DFT results

| Formula | Space group | Method | Remark | Result |
|---|---|---|---|---|
| VWN2 | R-3m | GGA-PBEsol | doubtful | cell volume V (hexagonal axes, Z = 3) 111.8 Å³ |
| trigonal sodium gallium nitride (Na9Ga25N25) | P3m1 | GGA-PBEsol | - | cell volume 818.3 Å³; number of formula units Z 1 |
| TiO2 | Pnma | r²SCAN | - | cell volume (12 atoms) 196.8 Å³ |
| monoclinic titanium tantalum oxide (Ti2Ta2O) | C2/m | r²SCAN | - | unit cell volume 146.3 Å³; number of formula units Z 2; volume per atom 14.63 Å³ |